Computed values

Crystal  Space group  Functional  Result
Cu3 Li1  I4/mmm, no. 139  PBE+D3(BJ)  unit cell volume (Z = 2) 90.46 Å³
C2 Si2 Sn1 V1  P3m1, no. 156  MACE-MPA-0 (machine-learned potential)  unit cell volume 177.5 Å³; number of atoms in the cell 12
Be1 S4 Zn3  P-43m, no. 215  r2SCAN  unit cell volume 145.4 Å³; number of atoms in the cell 8
As1 In2 Sb1  P-4m2, no. 115  MACE-MPA-0 (machine-learned potential)  unit cell volume 131.8 Å³; number of formula units Z 1
Ga  R-3m, no. 166  PBEsol  unit cell volume (hexagonal axes, 36 atoms) 775.6 Å³
Bi1 O1 S2 Y1  P4/nmm, no. 129  PBE+D3(BJ)  unit cell volume 210.5 Å³; number of atoms in the cell 10
C1 Li2 O1 S2  Cc, no. 9  PBE  unit cell volume (Z = 4) 382.4 Å³
Fe4 Mn1 Si3  Amm2, no. 38  r2SCAN  unit cell volume (Z = 4) 371.2 Å³; volume per atom 11.60 Å³
Ag5 Ni1 Sn2  Pm, no. 6  PBE  unit cell volume (8 atoms) 149.3 Å³; volume per atom 18.67 Å³
Ge1 Li2 S4 Sr1  I-42m, no. 121  PBE+D3  unit cell volume (16 atoms) 336.6 Å³
MgCNi3  Pm-3m  PBEsol  unit cell volume (5 atoms) 53.71 Å³
C2 Cu1 Mn7  P4/mmm, no. 123  MACE-MPA-0 (machine-learned potential)  unit cell volume (Z = 1) 109.0 Å³; volume per atom 10.90 Å³
Mn3 P1  I-4, no. 82  r2SCAN  unit cell volume (32 atoms) 419.5 Å³; volume per atom 13.11 Å³
As1 Ca1 Na1  F-43m, no. 216  LDA  unit cell volume (Z = 4) 313.3 Å³
Rb2K2Ge8Si  I4mm  r2SCANh  unit cell volume (Z = 2) 828.1 Å³
half-Heusler MgNiSb  -  LDA  unit cell volume (12 atoms) 210.3 Å³
GeSiO4  C2221  PBE  unit cell volume (24 atoms) 365.2 Å³; volume per atom 15.22 Å³
Al4 Co1 Ir2 La1  R-3m, no. 166  r2SCAN  unit cell volume (hexagonal axes) 405.8 Å³; number of atoms in the cell 24
Al1 Ga1 K4 Li2 P4  I222, no. 23  PET-MAD-S 1.6 (machine-learned potential)  unit cell volume 553.0 Å³; number of atoms in the cell 24
B4 C2 Co1 Ir3 La2  P4_2/mcm, no. 132  PBEsol  unit cell volume 300.3 Å³; number of formula units Z 2; volume per atom 12.51 Å³
Pb2 S3 Sr1  Immm, no. 71  HSE06  unit cell volume (12 atoms) 323.2 Å³
S2 Se1 Te1 Zn4  Pmm2, no. 25  rVV10  unit cell volume (8 atoms) 183.2 Å³
Cd2 In1 Na1 S4  Pmm2, no. 25  SevenNet-l3i5 (machine-learned potential)  unit cell volume 216.5 Å³; number of formula units Z 1; volume per atom 27.06 Å³
TmPO4  I41/amd  r2SCAN  unit cell volume 275.3 Å³; number of atoms in the cell 24